First-principles data

[r²SCAN] CuLiO9P3 (space group P-1, no. 2): net moment = 0.1 μB per atom
[r2SCAN+rVV10] Ba3YTe4 (space group Cmmm): band centre from the Fermi level (filled shells, Te 5p) = -3.51 eV
[r²SCAN] ordered Mg0.4Cd0.6S (space group Imm2, no. 44): lowest optical phonon at the zone centre (negative if imaginary) = 43.02 cm⁻¹, mean electronic relative permittivity = 4.694, long-wavelength refractive index (mean over directions) = 2.167
[r2SCAN+rVV10] MgGeI4 (space group C2/m): field gradient Vzz (Mg) = 0.031 ×10²¹ V/m², field gradient's asymmetry (Mg) = 0.39, quadrupole coupling size (Mg) = 0.151 MHz, highest NQR line (Mg) = 0.044 MHz, field gradient Vzz (Ge) = -0.27 ×10²¹ V/m², field gradient's asymmetry (Ge) = 0.69
[r²SCAN] BaIn2Sn2Sr (space group P6_3/mmc, no. 194): permittivity at 633 nm (ε1) = 11, permittivity at 633 nm (ε2) = 26
[r²SCAN] Co2Ge2Lu (space group I4/mmm, no. 139): net moment = 0.0 μB per atom
[r2SCAN+rVV10] Al0.6Si0.25Sc0.15O0.65N0.65 glass (remark: a learned potential made the glass): density = 3.18 g/cm³
[AM05] Lu2O2Te (space group P-3m1, no. 164): mean electron mass = 0.35 electron masses
[r²SCAN] amorphous SiO2/largely crystalline HfO2 with an oxide layer of 50% Gd and 50% Ta (remark: a learned potential made the glass): threshold shift = -0.164 V, added thickness = 3.010 Å, energy per cation from its crystalline oxide = -0.075 eV
[r2SCAN+U] Mn2NaO8Rb3 (space group P-3m1, no. 164): quadrupole coupling size (Mn) = 76.7 MHz, highest NQR line (Mn) = 23.0 MHz
[r²SCAN] Hf2Zr7 (space group P-62m, no. 189): energy of formation = 0.0 eV per atom
[r2SCAN+U and HSE06] ZnMnSiO4 (space group Cmcm): strongest infrared line = 914 cm-1, strongest infrared line's intensity = 911 km/mol, total infrared intensity = 4471 km/mol, highest polar longitudinal frequency = 1020 cm-1
[r2SCAN+rVV10] S3Ta (space group P2_1/m, no. 11), evaluated at temperature T = 300 K: lattice thermal conductivity = 6.6 W/(m K), isotopically pure lattice thermal conductivity = 6.6 W/(m K), lattice thermal conductivity in 100 nm grains = 3.3 W/(m K), lattice thermal diffusivity = 3.4 mm²/s, isochoric heat capacity = 1.95 MJ/(m³ K), heat capacity weighted anharmonic linewidth percent of frequency = 2.4
[r2SCAN with spin–orbit coupling] Cd2H2O6S (space group C2/c, no. 15): valence spin splitting = 0.00 meV, valence spin splitting coefficient α = 0.00 eV Å, conduction spin splitting = 0.00 meV, conduction spin splitting coefficient α = 0.00 eV Å
[LDA] L21 GaNi2Sc, neutral nickel vacancy (VNi), 32 atoms/cell: density of states within about 0.4 eV of the Fermi level = 0.654 states/eV per atom
[GGA-PBEsol] Zr5MoN (space group Fd-3m): net moment = 0.0 μB per atom
[rVV10] Br2Cl6I3Sb (space group P-1, no. 2), pressurized to 4.5 GPa: volume = 27 Å³ per atom
[r²SCAN] AsHf4Si (space group P4/mcc, no. 124): states at Fermi level with spin-orbit coupling = 0.34 per eV per atom
[r²SCAN] BiTh2N2 (space group I4/mmm): field gradient Vzz (Bi) = -79.5 ×10²¹ V/m², field gradient's asymmetry (Bi) = 0.00, quadrupole coupling size (Bi) = 811 MHz, highest NQR line (Bi) = 135 MHz, field gradient Vzz (Th) = 23.5 ×10²¹ V/m², field gradient's asymmetry (Th) = 0.00
[r²SCAN] BaAu2Zn9 (space group I41/amd): absorption of a small sphere in water (400 to 700 nm) = 12 μm²/μm³, absorption of a small sphere in water (700 to 1350 nm) = 3.7 μm²/μm³
[r2SCAN and r2SCAN+rVV10] TeSe2 (space group C2) (remark: signs depend on the cell's orientation): ions' part of the Pockels coefficient (r22) = -10.8 pm/V, ions' part of the Pockels coefficient (r61) = 1.36 pm/V, ions' part of the Pockels coefficient (r12) = -0.51 pm/V, ions' part of the Pockels coefficient (r63) = 2.77 pm/V, ions' part of the Pockels coefficient (r32) = -1.99 pm/V, ions' part of the Pockels coefficient (r43) = -1.68 pm/V
[r2SCAN with HSE06 band edges] WZ AlAs, germanium at the arsenic position (GeAs), under the most favorable growth conditions for the defect: formation energy with Fermi level at valence band top (charge 0) = 1.29 eV, formation energy with Fermi level at valence band top (charge -1) = 1.51 eV
[r2SCAN with HSE06 band edges] Ag2SiO3 (space group P2_12_12_1), Er incorporated on the Ag sublattice, site 4a at 0.1 0.13 0.62, in equilibrium with the phases into which the crystal would decompose (remark: further charges may be stable): formation energy with Fermi level in mid gap = 2.31 eV
[r²SCAN] Li2ZrF6 (space group P-31m), (10-10) surface, 12.9 Å film: surface ionization energy = 9.3 eV
[r2SCAN+rVV10 with HSE06 band edges] orthorhombic S3Sb2, antimony-on-sulfur antisite defect (SbS), multiplicity 4, Wyckoff letter c, fractional position 0.38, 0.25, 0.56: transition level above valence band (+3/+1) = 0.66 eV, transition level below conduction band (+3/+1) = 1.16 eV, transition level above valence band (+1/-1) = 1.02 eV, transition level below conduction band (+1/-1) = 0.80 eV
[r²SCAN] Sr7Y6SeF30 (space group R-3): bulk modulus = 94 GPa
[LDA] AgCl3Mg (space group R-3, no. 148), +4.5% (0001) biaxial strain: lowest optical phonon at the zone centre (negative if imaginary) = 23.47 cm⁻¹, mean electronic relative permittivity = 3.789, long-wavelength refractive index (mean over directions) = 1.946, birefringence (extraordinary less ordinary index) = -0.083
[r²SCAN] Cs2F6Ti (space group P-3m1, no. 164): mean Bader basin volume (Cs) = 33.2 Å³, mean Bader basin volume (Ti) = 6.5 Å³, mean Bader basin volume (F) = 15.5 Å³
[r2SCAN+rVV10] ordered MnSe1.5S0.5 (space group Pm, no. 6), evaluated at temperature T = 600 K: cubic forces at classical thermal displacements percent of harmonic = 26, four phonon percent of heat carrying phonons scattering = 9, tunnelling percent of conductivity = 1
[r²SCAN] MgSr5 (space group C2/m, no. 12): elastic constant (C11) = 23.7 GPa, elastic constant (C12) = 8.7 GPa, elastic constant (C13) = 6.9 GPa, elastic constant (C22) = 25.5 GPa, elastic constant (C23) = 8.7 GPa, elastic constant (C33) = 23.2 GPa
[r²SCAN] AcAu2Ge2Sc (space group P-3m1, no. 164): nearest neighbours (Au–Ge) = 2.58 Å, nearest neighbours (Sc–Au) = 2.94 Å, nearest neighbours (Ac–Ge) = 3.31 Å
[GGA-PBEsol] PbFCl-type FNdS: onset of strong absorption (10 per μm) = 1.533 eV, reflectance at 589 nm = 22.93 %, refractive index at 589 nm = 2.617, extinction coefficient at 589 nm = 0.706, refractive index at 193 nm = 2.882, extinction coefficient at 193 nm = 1.730 [experiment: refractive index 2.04 (at 589 nm, middle principal value)]